{"compound": "Tl3BS3", "space_group": "P2_1/m", "system": "S on the Tl site (S(Tl)), 4f position, fractional coordinates 0.28, 0.55, 0.67", "method": "r2SCAN with HSE06 band edges", "remark": "further charges may be stable", "unpaired-electron count n_unp at a net charge of +1": 0.00, "unpaired-electron count n_unp at a net charge of 0": 1}
{"compound": "Cd3Te2Se", "space_group": "Cc", "system": "native Se interstitial (Se(i))", "method": "r2SCAN+rVV10 with HSE06 band edges", "unpaired-electron count n_unp at a net charge of +2": 0.00, "unpaired-electron count n_unp at a net charge of +1": 1, "unpaired-electron count n_unp at a net charge of 0": 0.00}
{"compound": "CdSnSbP", "space_group": "Cc", "system": "Sb vacancy", "method": "r2SCAN+rVV10 with HSE06 band edges", "remark": "further charges may be stable", "unpaired-electron count n_unp at a net charge of 0": 1, "unpaired-electron count n_unp at a net charge of -1": 0.00}
{"compound": "Ag2In2Se3S", "space_group": "C2", "system": "Cr-on-In substitution (Cr(In))", "method": "r2SCAN+rVV10 with HSE06 band edges", "unpaired-electron count n_unp at a net charge of +1": 2, "unpaired-electron count n_unp at a net charge of 0": 3}
{"compound": "Li8N2Te", "space_group": "I4_1md", "system": "F-on-Te substitution (F(Te))", "method": "r2SCAN with HSE06 band edges", "unpaired-electron count n_unp at a net charge of +1": 0.00, "unpaired-electron count n_unp at a net charge of 0": 1, "unpaired-electron count n_unp at a net charge of -1": 0.00}
{"compound": "La2MgZnTe5", "space_group": "Cmc2_1", "system": "missing Te atom (v(Te)), Wyckoff position 4a (0, 0.29, 0.02)", "method": "r2SCAN+rVV10 with HSE06 band edges", "remark": "further charges may be stable", "unpaired-electron count n_unp at a net charge of +2": 0.00, "unpaired-electron count n_unp at a net charge of +1": 1, "unpaired-electron count n_unp at a net charge of 0": 0.00}
{"compound": "Tl2(IO3)3", "space_group": "P-1", "system": "H at an interstitial site (H(i))", "method": "r2SCAN with HSE06 band edges", "unpaired-electron count n_unp at a net charge of +1": 0.00, "unpaired-electron count n_unp at a net charge of 0": 1, "unpaired-electron count n_unp at a net charge of -1": 0.00}
{"compound": "alumotantite (AlTaO4)", "system": "Ni-on-Ta substitution (Ni(Ta))", "method": "r2SCAN with HSE06 band edges", "remark": "further charges may be stable", "unpaired-electron count n_unp at a net charge of +1": 2, "unpaired-electron count n_unp at a net charge of -1": 0.00, "unpaired-electron count n_unp at a net charge of -2": 3, "unpaired-electron count n_unp at a net charge of -3": 2}
{"compound": "pyrochlore La2Hf2O7", "space_group": "Fd-3m", "system": "native Hf interstitial (Hf(i))", "method": "r2SCAN with HSE06 band edges", "remark": "further charges may be stable", "unpaired-electron count n_unp at a net charge of +4": 0.00, "unpaired-electron count n_unp at a net charge of +3": 1, "unpaired-electron count n_unp at a net charge of +2": 2, "unpaired-electron count n_unp at a net charge of -2": 0.00}
{"compound": "cristobalite-type BAsO4", "system": "Be-on-B substitution (Be(B))", "method": "r2SCAN with HSE06 band edges", "remark": "further charges may be stable", "unpaired-electron count n_unp at a net charge of 0": 1, "unpaired-electron count n_unp at a net charge of -1": 0.00}
{"compound": "PtSnSe", "space_group": "Pca2_1", "system": "N-on-Se substitution (N(Se))", "method": "r2SCAN with HSE06 band edges", "unpaired-electron count n_unp at a net charge of 0": 1, "unpaired-electron count n_unp at a net charge of -1": 0.00}
{"compound": "B3 ZnO", "system": "C-on-O substitution (C(O))", "method": "r2SCAN with HSE06 band edges", "unpaired-electron count n_unp at a net charge of +4": 0.00, "unpaired-electron count n_unp at a net charge of +3": 1, "unpaired-electron count n_unp at a net charge of +2": 0.00, "unpaired-electron count n_unp at a net charge of +1": 3, "unpaired-electron count n_unp at a net charge of 0": 2, "unpaired-electron count n_unp at a net charge of -1": 1}
{"compound": "Sc11Nb3O24", "space_group": "P1", "system": "Sc on Nb's site, site 1a at 0.75 0.75 0.75", "method": "r2SCAN with HSE06 band edges", "remark": "further charges may be stable", "unpaired-electron count n_unp at a net charge of 0": 0.00, "unpaired-electron count n_unp at a net charge of -1": 1, "unpaired-electron count n_unp at a net charge of -2": 0.00}
{"compound": "SrCa3Hf4O12", "space_group": "Pm", "system": "missing O atom (v(O)), at (0.09, 0.5, 0.49) on the 1b Wyckoff position", "method": "r2SCAN with HSE06 band edges", "remark": "further charges may be stable", "unpaired-electron count n_unp at a net charge of +2": 0.00, "unpaired-electron count n_unp at a net charge of +1": 1, "unpaired-electron count n_unp at a net charge of 0": 0.00}
{"compound": "KTlO2", "space_group": "R-3m", "system": "native O interstitial (O(i))", "method": "r2SCAN with HSE06 band edges", "unpaired-electron count n_unp at a net charge of +1": 1, "unpaired-electron count n_unp at a net charge of 0": 0.00}
{"compound": "ilmenite-type MgSnO3", "space_group": "R-3", "system": "Li on Mg's site", "method": "r2SCAN with HSE06 band edges", "unpaired-electron count n_unp at a net charge of +1": 0.00, "unpaired-electron count n_unp at a net charge of 0": 1, "unpaired-electron count n_unp at a net charge of -1": 0.00}
{"compound": "Ba3(AsO4)2", "space_group": "R-3m", "system": "native O interstitial (O(i))", "method": "r2SCAN with HSE06 band edges", "remark": "further charges may be stable", "unpaired-electron count n_unp at a net charge of +1": 1, "unpaired-electron count n_unp at a net charge of 0": 0.00, "unpaired-electron count n_unp at a net charge of -2": 0.00}
{"compound": "pyrite-type CdS2", "space_group": "Pa-3", "system": "Br-on-S substitution (Br(S))", "method": "r2SCAN with HSE06 band edges", "unpaired-electron count n_unp at a net charge of +1": 0.00, "unpaired-electron count n_unp at a net charge of 0": 1, "unpaired-electron count n_unp at a net charge of -1": 0.00}